First-principles data

According to hybrid DFT (HSE06), ZrCo2Al (P4/mmm) (P4/mmm order with 67% unlike pairs) (remark: doubtful: it includes the strain energy of another functional's geometry) has an energy relative to the ordered Fm-3m structure of 96.91 meV per atom.